DFT results

Q: What does GGA-PBE give for CsCl-type IrGa (No. 221)?
A: The magnetic moment is 0.00 μB/formula unit.

Q: What does r²SCAN give for K3BiF6 (No. 225)?
A: The net magnetic moment is 0.00 μB per formula unit.

Q: What does r2SCANh give for BeGa2S4 (I-4)?
A: The net magnetic moment is 0.00 μB/formula unit.

Task: estimate the r²SCAN result for Mo2Co (I4/mcm).
Answer: net moment per formula unit 0.00 μB

Task: estimate the r²SCAN result for ThNiAl3 (No. 107).
Answer: magnetic moment 0.00 μB per formula unit

Q: What does r²SCAN give for TiNb6Rh (No. 65)?
A: The net moment is 0.78 μB per formula unit.

Q: What does GGA-PBEsol give for Zr5In4 (No. 193)?
A: The net moment is 0.00 μB/formula unit.

Q: What does r²SCAN give for ZrRuSi (No. 189)?
A: The total magnetic moment is 0.00 μB per formula unit.

Task: estimate the r²SCAN result for Pb2Dy2O7 (No. 227) (remark: 4f moments left out).
Answer: net moment per formula unit 0.00 μB

Q: What does r2SCAN+U+rVV10 give for Ni14O13F2 (No. 166)?
A: The net magnetic moment is 0.00 μB per formula unit.

Task: estimate the revTPSS result for LiVPO5 (No. 12) (remark: another spin order may be lower).
Answer: net moment 1.00 μB/formula unit

Q: What does r²SCAN give for ZnMn2O3 (Imm2)?
A: The net magnetic moment is 0.00 μB/formula unit.

Task: estimate the DFT-LDA result for TaRuPt4 (No. 216) (remark: another spin order may be lower).
Answer: net magnetic moment per formula unit 0.92 μB

Q: What does MS-PBEl give for Mn2CoGa (F-43m) (remark: doubtful: the run may have ended in a false, metastable or unconverged electronic or spin state)?
A: The net magnetic moment per formula unit is 8.0 μB.

Task: estimate the optB86b-vdW+SOC result for MnPdAl2 (No. 123).
Answer: magnetic moment 1.98 μB/formula unit

Q: What does r²SCAN give for BaNi9P5 (No. 194)?
A: The net magnetic moment is 0.00 μB/formula unit.

Task: estimate the GGA-PBE result for YMnGe3 (Cmmm).
Answer: net moment 0.00 μB per formula unit

Task: estimate the r²SCAN result for cubic Laves phase SrPd2 (Fd-3m).
Answer: total spin moment 0.00 μB/formula unit

Q: What does r²SCAN give for Sc5Sb3S (No. 193)?
A: The total spin moment per formula unit is 0.00 μB.

Q: What does GGA-PBE give for HfRuTi2O8 (P2) (remark: another spin order may be lower)?
A: The net moment per formula unit is 2.00 μB.

Q: What does rev-vdW-DF2 give for cubic GeTe (Fm-3m)?
A: The total magnetic moment is 0.00 μB per formula unit.

Q: What does r2SCAN+rVV10 give for Pr3CuN3 (No. 123) (remark: 4f moments left out)?
A: The magnetic moment per formula unit is 0.00 μB.

Q: What does mBEEF give for SmIr3B (No. 221) (remark: another spin order may be lower)?
A: The magnetic moment per formula unit is 5.27 μB.

Task: estimate the GGA-PBEsol result for Ba3Al2Si2 (No. 71).
Answer: total spin moment 0.00 μB per formula unit

Task: estimate the r²SCAN result for Sr2RuNbO6 (P4/mmm).
Answer: total magnetic moment 1.19 μB/formula unit

Q: What does r²SCAN give for Co2Pt2Zn (I4/mmm)?
A: The magnetic moment is 0.00 μB/formula unit.

Q: What does r²SCAN give for MgCr3O7 (No. 148) (remark: another spin order may be lower)?
A: The magnetic moment is 6.00 μB per formula unit.

Task: estimate the PBE+U result for K3V8O17 (Cm) (remark: another spin order may be lower).
Answer: net magnetic moment 8.99 μB/formula unit

Task: estimate the BEEF-vdW result for Pb2NiF6 (No. 147).
Answer: net magnetic moment 2.00 μB/formula unit

Q: What does DFT-LDA give for Cs2InCrI3Cl3 (No. 42) (remark: another spin order may be lower)?
A: The net magnetic moment per formula unit is 3.0 μB.

Q: What does rMS-RPBEl give for GdScGe (No. 139)?
A: The net magnetic moment per formula unit is 7.98 μB.

Q: What does r²SCAN give for Mg6CoTe2 (No. 189)?
A: The total spin moment per formula unit is 0.00 μB.